* Cs3Na3H4F2 [Amm2]: r2SCAN+D3(BJ)-ATM (remark: doubtful: the cell and its end members may not have kept one structure) Cs3H2F–Na3H2F mixing energy (I4/mmm endmembers as reference) 146.1 meV atom⁻¹